DFT results

Within MACE-MPA-0 (machine-learned potential), ZrSi2 (space group Cmcm) is found to have a conventional cell volume of 200.5 Å³ and a number of atoms in the cell of 12.
Within r²SCAN+U, rhombohedral Ba1 Ni1 O8 Se2 (space group R3̄) is found to have a unit cell volume (hexagonal axes, 36 atoms) of 490.0 Å³.
trigonal Al3 As2 N1 (space group P3m1) was studied in MACE-MPA-0 (machine-learned potential), where its cell volume (6 atoms) equals 111.2 Å³.
Within AM05, trigonal ordered Cd₀.₅Zn₀.₅S (space group P3m1) is found to have a unit-cell volume (4 atoms) of 88.23 Å³ and a volume per atom of 22.06 Å³.
La2S3 (space group R-3c) was studied in rSCAN, where its conventional cell volume (hexagonal axes) equals 888.8 Å³, its number of atoms in the cell equals 30 and its volume per atom equals 29.63 Å³.
Within PET-OMat-S (machine-learned potential), tetragonal Hg2 S1 Se1 (space group I4̄2d) is found to have a unit cell volume of 461.5 Å³ and a number of formula units Z of 4.
rhombohedral Cl1 H1 Li2 (space group R3̄m) was studied in r²SCAN, where its conventional cell volume (hexagonal axes) equals 155.7 Å³ and its number of atoms in the cell equals 12.
Within SevenNet-l3i5 (machine-learned potential), tetragonal Al1 Ta1 (space group P4/mmm) is found to have a unit cell volume (2 atoms) of 33.52 Å³.
AgBS2 (space group I-42d) was studied in PBEsol, where its cell volume (Z = 4) equals 250.7 Å³.
monoclinic O4 Sn3 (space group P2₁/c) was studied in rev-vdW-DF2, where its unit cell volume equals 235.0 Å³ and its number of formula units Z equals 2.
NiAs-type NiTe (space group P6₃/mmc) was studied in r²SCAN, where its volume of the conventional unit cell equals 73.96 Å³, its number of atoms in the cell equals 4 and its volume per atom equals 18.49 Å³.
Within HSE06, orthorhombic O6 Sn2 Ti1 (space group Pbcn) is found to have a unit cell volume (36 atoms) of 403.2 Å³.
Within r²SCAN, orthorhombic Ag1 Au1 Pd2 Sc2 (space group Amm2) is found to have a cell volume of 211.1 Å³ and a number of atoms in the cell of 12.
Within optB86b-vdW, cubic GaV₄Se₈ is found to have a unit cell volume of 1047 Å³ and a number of atoms in the cell of 52.
Within HSE06, Ir3Pt (space group P4/mmm) is found to have a volume of the conventional unit cell of 57.07 Å³ and a number of atoms in the cell of 4.
trigonal C1 Sn5 (space group P3m1) was studied in vdW-DF, where its cell volume V (6 atoms) equals 193.2 Å³.